Calculated properties

[DFT (PBE)] Ta2GeC (space group P3m1): cell volume V (4 atoms) = 68.66 Å³, volume per atom = 17.16 Å³
[MACE-MPA-0 (machine-learned potential)] Ni5CuFe2 (space group Pmmm): unit cell volume = 90.76 Å³, number of atoms in the cell = 8
[r2SCAN meta-GGA] AlSi29C29N (space group P31m): volume of the unit cell = 620.4 Å³, number of atoms in the cell = 60
[PBE+D3(BJ)] GaAl3As4 (space group Pm): cell volume = 182.5 Å³, number of formula units Z = 1, volume per atom = 22.81 Å³
[HSE06 hybrid DFT] BiInLaN (space group R3m): unit cell volume (hexagonal axes) = 311.6 Å³, number of formula units Z = 3
[MACE-MPA-0 (machine-learned potential)] Al7Sb5As2 (space group R3m): unit cell volume (hexagonal axes) = 1173 Å³, number of atoms in the cell = 42, volume per atom = 27.93 Å³
[MACE-MPA-0 (machine-learned potential)] Sc2PAs (space group P63/mmc): unit cell volume = 160.0 Å³, number of formula units Z = 2
[DFT (PBEsol)] Ga2MoTa2 (space group P4/mbm): unit cell volume = 158.9 Å³, number of atoms in the cell = 10